NaLaTi2O6 (C2/m, monoclinic) by SevenNet-0 (machine-learned potential) => frequency of the lowest Γ-point optical mode (negative values denote imaginary frequencies) 16.77 cm-1
Cs2KIn3F12 (R-3m) by DFT (r2SCAN) => energy above the ground-state hull 18 meV atom⁻¹, cohesive energy (E_coh) 4.04 eV atom⁻¹, D_calc 4.20 g/cm³
tetragonal zirconia-structured ZrO2(001) with a Co(0001) overlayer by r²SCAN+rVV10 (remark: this method failed a lab check: a work of adhesion's change between two substrates) => interfacial cleavage energy 1.36 J/m2, effective work of adhesion min(W_sep, 2γ_metal) 1.36 J/m2, angle of contact 118 °; vs experiment: Co on ZrO2: work of adhesion = 0.95 J/m² (liquid metal)
LiNb7O12 (P21/c, monoclinic) by hybrid DFT (HSE06) => size of the largest magnetic moment inside any niobium atomic sphere 0.18 Bohr magnetons
La3Co2In7 (Cmmm, orthorhombic) by DFT (r2SCAN) => mean Bader charge on lanthanum atoms 1.41 e, mean Bader charge on cobalt atoms -0.53 e, mean Bader charge on indium atoms -0.45 e
CrS2 (R3m), at 600 K by r²SCAN+rVV10 => upper cut-off frequency enclosing 50% of the integrated spectral thermal conductivity κ(ω) for 100 nm grains 128 cm-1, upper cut-off frequency enclosing 90% of the integrated spectral thermal conductivity κ(ω) for 100 nm grains 209 cm-1
CaMgRh (P-62m) by DFT (r2SCAN) => calcium 3d density of states at the Fermi energy per eV per calcium atom 0.28, rhodium 4d density of states at the Fermi energy per eV per rhodium atom 0.34
film of hexagonal CaIn2P2(0001) on tetragonal Li2CN2(101) by r²SCAN+rVV10 => work of separation (WoS) 0.62 J/m2, shortest film–substrate distance 2.30 Å, interface dipole 2.25 eV
Hf2Pd3Zn (P4mm) by DFT (r2SCAN) => N(EF) 0.38 per eV per atom
TaPt (Pmma, orthorhombic) by hybrid DFT (HSE06) => cell volume per atom 16.1 A^3/atom
SrNi2P4 (Fddd, orthorhombic) by DFT (r2SCAN) => C11 196 GPa, C12 64.8 GPa, C13 64.4 GPa, C22 184 GPa, C23 77.1 GPa, C33 202 GPa
(10-11)-oriented AlTi3N2 MAX phase surface by DFT (r2SCAN) => γ_surf 1.98 J/m2
K2CdHfS4 (P2/m) by DFT (r2SCAN) => centre of gravity of the occupied S 3p states with respect to the top of the valence band -2.28 eV
film of hexagonal Zn(0001) on tetragonal PbTiO3(210) by r²SCAN+rVV10 => shortest film–substrate distance 2.00 Å, interface dipole 0.41 eV
CeAu4Cd2 (I4/mmm, tetragonal) by DFT (r2SCAN) => mean Bader charge on cerium atoms 1.70 e, mean Bader charge on gold atoms -0.66 e, mean Bader charge on cadmium atoms 0.48 e
Zr3NbAs4 (Pm-3m, cubic) by DFT (r2SCAN) => cell volume per atom 20.0 A^3/atom